Formula, Symmetry, Method, Result
C10H5ClO3, P-1, r2SCAN+rVV10, effective electron mass at 6° to the a direction 3.0 m_0; electron effective mass at 7° from the normal to the ac plane 14 m_0
C12H7NO3, P-1, r2SCAN+rVV10, electron mass 14° off the [10−1] direction 3.7 m_0; me* at 15° from b 5.2 m_0; effective electron mass at 22° to the a direction 11 m_0
KLa2OsO6, P21/c, DFT-r2SCAN, electron m* (∥ c) 2.7 m_0; conduction-band effective mass along b 4.3 m_0
Bi7La2O14, P1, r2SCAN+rVV10, effective electron mass at 3° to the a direction 2.7 m_0; electron effective mass at 14° from the normal to the ac plane 7.4 m_0